the cadmium telluride (110)/InGaSb2(100) [zincblende (110)] heterojunction, coincidence cell 3 was studied in r²SCAN+rVV10 with dielectric-dependent hybrid r²SCAN band edges (remark: this method missed its lab check), where its valence band offset Ev(film) − Ev(substrate) equals -1.01 eV and its conduction band offset Ec(film) − Ec(substrate) equals 0.55 eV. Within r²SCAN, MnCo3H4 [Pm-3m] is found to have an average volume of manganese atoms by Bader partitioning of 9.1 Å³, an average volume of cobalt atoms by Bader partitioning of 9.9 Å³ and an average volume of hydrogen atoms by Bader partitioning of 3.2 Å³. Cu2Te3 [C2/m] was studied in r²SCAN+rVV10, where its unscreened Drude ħω_p equals 4.06 eV, its lowest principal unscreened plasma frequency equals 3.23 eV, its plasmonic FOM (−Re ε/Im ε) at 633 nm equals 0.87, its solar absorptance of an opaque sample equals 36 %, its light transmittance τv of a 10 nm layer equals 32 % and its avg. Im ε_inter for λ from 800 to 2500 nm equals 57. SmHoS2Br2 [Pmm2] was studied in r²SCAN+rVV10, where its nearest-neighbour Ho–S distance equals 2.72 angstrom, its nearest-neighbour Sm–S distance equals 2.74 angstrom, its nearest-neighbour Ho–Br distance equals 2.80 angstrom and its nearest-neighbour Sm–Br distance equals 2.86 angstrom. CaMgAl4 [F-43m] was studied in isotropic Eliashberg theory in r²SCAN, where its Tc (isotropic Migdal–Eliashberg) equals 1.9 K. Sr2Bi2O5 [Pnma] was studied in r²SCAN, where its bismuth 6s occupation number per atom equals 1.5, its occupied Bi 6s band centre relative to the VBM equals -8.21 eV, its bismuth 6p occupation number per atom equals 1.6, its occupied Bi 6p band centre relative to the VBM equals -2.95 eV, its oxygen 2p occupation number per atom equals 5.1 and its occupied O 2p band centre relative to the VBM equals -1.73 eV. BaTeSe2 [P2/m] was studied in r²SCAN+rVV10, where its me* along b equals 0.12 m_0, its c-axis electron effective mass equals 0.21 m_0 and its effective mass of electrons normal to the (100) plane equals 1.6 m_0. Within r²SCAN+rVV10, Li2TlLaBr6 [R3] is found to have a ΔE(VB1–VB2) of 0.57 eV.